First-principles data

Compound  Symmetry  Method  Result
Sr2Mn2SnO8  C2/m  r2SCAN+U  modulus of rigidity 50.5 GPa; E-modulus 134 GPa; Poisson ratio 0.32; theoretical density 5.08 g/cm^3; bulk modulus under hydrostatic loading 124 GPa; universal anisotropy factor AU 1.6
Ni3Pt2Sn4  P3m1  DFT (r2SCAN)  modulus of rigidity 56.3 GPa; E-modulus 149 GPa; Poisson ratio 0.32; theoretical density 11 g/cm^3; bulk modulus under hydrostatic loading 140 GPa; universal anisotropy factor AU 0.35
Hf3Pd3Sb4  I-43d  DFT (r2SCAN)  modulus of rigidity 50 GPa; E-modulus 133 GPa
ZrZn2Ga  P4/mmm  DFT (r2SCAN)  modulus of rigidity 75.2 GPa; E-modulus 184 GPa; Poisson ratio 0.23; theoretical density 7.39 g/cm^3; bulk modulus under hydrostatic loading 112 GPa; universal anisotropy factor AU 0.11
SnGeSe2  Pmc21  r2SCAN+rVV10  modulus of rigidity 21 GPa; E-modulus 50 GPa
La6PdAg5  Cmmm  DFT (r2SCAN)  modulus of rigidity 16.0 GPa; E-modulus 43.9 GPa; Poisson ratio 0.37; theoretical density 7.51 g/cm^3; bulk modulus under hydrostatic loading 57.0 GPa; universal anisotropy factor AU 0.07
RbSbF6  R-3  DFT (r2SCAN)  modulus of rigidity 10 GPa; E-modulus 26 GPa
uranium(VI) oxide (UO3)  P-3m1  r2SCAN+rVV10  modulus of rigidity 33.6 GPa; E-modulus 83.9 GPa
Co3Ir  I4/mmm  DFT (r2SCAN)  modulus of rigidity 108 GPa; E-modulus 280 GPa; Poisson ratio 0.30; theoretical density 12.8 g/cm^3; bulk modulus under hydrostatic loading 231 GPa; universal anisotropy factor AU 0.95
YPtF7  P21/c  DFT (r2SCAN)  modulus of rigidity 32.6 GPa; E-modulus 82.1 GPa; Poisson ratio 0.26; theoretical density 5.51 g/cm^3; bulk modulus under hydrostatic loading 54.6 GPa; universal anisotropy factor AU 2.3
InMo3Se3  P63/m  DFT (r2SCAN)  modulus of rigidity 20.3 GPa; E-modulus 52.1 GPa; Poisson ratio 0.28; theoretical density 6.67 g/cm^3; bulk modulus under hydrostatic loading 30.0 GPa; universal anisotropy factor AU 4.7
HfTiZn4  Pmmm  DFT (r2SCAN)  modulus of rigidity 75.0 GPa; E-modulus 185 GPa; Poisson ratio 0.23; theoretical density 8.56 g/cm^3; bulk modulus under hydrostatic loading 115 GPa; universal anisotropy factor AU 0.15
SrRhSbO6  P312  DFT (r2SCAN)  modulus of rigidity 42.8 GPa; E-modulus 113 GPa; Poisson ratio 0.31; theoretical density 5.30 g/cm^3; bulk modulus under hydrostatic loading 90.5 GPa; universal anisotropy factor AU 1.1
lanthanum indate (LaInO3)  P63cm  DFT (r2SCAN)  modulus of rigidity 53.2 GPa; E-modulus 142 GPa; Poisson ratio 0.33; theoretical density 6.39 g/cm^3; bulk modulus under hydrostatic loading 139 GPa; universal anisotropy factor AU 0.11
Tm2Ni3Si5  Ibam  DFT (r2SCAN)  modulus of rigidity 81.8 GPa; E-modulus 208 GPa; Poisson ratio 0.27; theoretical density 7.49 g/cm^3; bulk modulus under hydrostatic loading 149 GPa; universal anisotropy factor AU 0.22
ilmenite-type NiMnO3  -  r2SCAN+U  modulus of rigidity 109 GPa; E-modulus 277 GPa; Poisson ratio 0.28; theoretical density 5.67 g/cm^3; bulk modulus under hydrostatic loading 205 GPa; universal anisotropy factor AU 0.04
MgWN2  P21/m  DFT (r2SCAN)  modulus of rigidity 144 GPa; E-modulus 362 GPa
MnAuTe4  P2/m  r2SCAN+rVV10  modulus of rigidity 21.2 GPa; E-modulus 52.0 GPa; Poisson ratio 0.23; theoretical density 7.62 g/cm^3; bulk modulus under hydrostatic loading 29.1 GPa; universal anisotropy factor AU 1.7
CH4FMgNa3O7P2  P21/m  r2SCAN+rVV10  modulus of rigidity 25.8 GPa; E-modulus 67.0 GPa; Poisson ratio 0.30; theoretical density 2.53 g/cm^3; bulk modulus under hydrostatic loading 53.8 GPa; universal anisotropy factor AU 0.50
C8H18N2S  P-1  r2SCAN+rVV10  modulus of rigidity 5.5 GPa; E-modulus 13.8 GPa; Poisson ratio 0.25; theoretical density 1.18 g/cm^3; bulk modulus under hydrostatic loading 8.9 GPa; universal anisotropy factor AU 0.64
KSn(SO4)F  P-1  DFT (r2SCAN)  modulus of rigidity 11.9 GPa; E-modulus 29.8 GPa; Poisson ratio 0.25; theoretical density 3.40 g/cm^3; bulk modulus under hydrostatic loading 18.4 GPa; universal anisotropy factor AU 2.0
AgZn3Ga  Cmcm  DFT (r2SCAN)  modulus of rigidity 38.5 GPa; E-modulus 100 GPa; Poisson ratio 0.30; theoretical density 7.92 g/cm^3; bulk modulus under hydrostatic loading 82.3 GPa; universal anisotropy factor AU 0.42
Ba3Fe2TeO9  P63mc  r2SCAN+U  modulus of rigidity 58.3 GPa; E-modulus 151 GPa; Poisson ratio 0.29; theoretical density 6.40 g/cm^3; bulk modulus under hydrostatic loading 122 GPa; universal anisotropy factor AU 0.38
Cu2CdSnTe3Se  Cm  r2SCAN+rVV10  modulus of rigidity 20.5 GPa; E-modulus 54.7 GPa; Poisson ratio 0.33; theoretical density 6.02 g/cm^3; bulk modulus under hydrostatic loading 54.2 GPa; universal anisotropy factor AU 0.84